We ran DFT (r2SCAN) on LaAg4F12 in Im-3 and found that its density is 4.54 g/cm³, its energy above competing phases is 80 meV/atom, its cohesive energy is 3.49 eV/atom and its states at Fermi level is 0.41 per eV per atom.
When CsTiF4 in P4/mmm is calculated with r2SCAN+rVV10, the density is 4.11 g/cm³, the energy above competing phases is 13 meV/atom and the cohesive energy is 5.10 eV/atom.
When RbTlAlF5 in Pmmm is calculated with DFT (r2SCAN), the density is 4.72 g/cm³, the energy above competing phases is 0 meV/atom and the cohesive energy is 4.57 eV/atom.
We ran DFT (r2SCAN) on MgNi11 in C2/m and found that its density is 8.48 g/cm³, its cohesive energy is 4.40 eV/atom and its states at Fermi level is 1.107 per eV per atom.
When double perovskite La2ZnPtO6 is calculated with DFT (PBE), the density is 8.10 g/cm³, the energy above competing phases is 1 meV/atom and the cohesive energy is 5.58 eV/atom.
When TiNbC in P3m1 is calculated with DFT (r2SCAN), the density is 6.22 g/cm³, the cohesive energy is 6.87 eV/atom and the states at Fermi level is 0.55 per eV per atom.
When Mg3Pd in Fm-3m is calculated with DFT (r2SCAN), the density is 4.14 g/cm³, the energy above competing phases is 59 meV/atom, the cohesive energy is 2.67 eV/atom and the states at Fermi level is 0.32 per eV per atom.
We ran r2SCAN+D4 on gallium monosulfide in C2/m and found that its density is 3.87 g/cm³ and its energy above competing phases is 35 meV/atom. Measurements on GaS (P63/mmc) find a density of 3.86 g/cm³ (298 K).
We ran r2SCAN+U on Cr5F12 in P-1 and found that its density is 3.20 g/cm³.
When Tl2Zn2Pt3S6 in R-3m is calculated with r2SCAN+rVV10, the density is 8.48 g/cm³, the energy above competing phases is 37 meV/atom and the cohesive energy is 4.07 eV/atom.
When HfTiTc in Cmcm is calculated with DFT (r2SCAN), the density is 10.33 g/cm³, the cohesive energy is 6.19 eV/atom and the states at Fermi level is 0.734 per eV per atom.
When AgNiF3 in R-3 is calculated with r2SCAN+U, the density is 5.52 g/cm³ and the energy above competing phases is 32 meV/atom.